Computed values

[DFT-LDA] KSrGeO3F (P-6m2): E_form = -2.53 eV/atom
[r²SCAN+rVV10 shifted to the HSE06 gap] C6H4Cl3CsN2O3 (P21/m): photon energy at which the direct absorption coefficient reaches 1 μm⁻¹ = 4.46 eV, calculated optical absorption onset relative to E_g = 0.00 eV, photon energy at which the direct absorption coefficient reaches 10 μm⁻¹ = 4.83 eV, optical absorption coefficient for vertical transitions at a wavelength of 589 nm = 0.00 per μm, maximum theoretical PV efficiency for a 0.5-micrometer-thick absorber (direct absorption only) = 0.0 %
[B3LYP] LaBi₂AlO₆ (R3), neutral vacant O site (Va_O) (3-fold site), 30 atoms per supercell (remark: doubtful): calculated largest gap near E_F = 1.599 eV
[r2SCAN meta-GGA] La₂Ru₃Al (P6₃/mmc): bare plasma frequency ω_pl = 3.39 eV, rms Fermi velocity ⟨v_F²⟩^(1/2) = 3.41 ×10⁵ m/s, product of resistivity and mean free path = 15.9 ×10⁻¹⁶ Ω m², ω_p,min = 2.95 eV, maximum plasma energy ħω_p = 3.59 eV, ρ × λ (best axis) = 14.2 ×10⁻¹⁶ Ω m²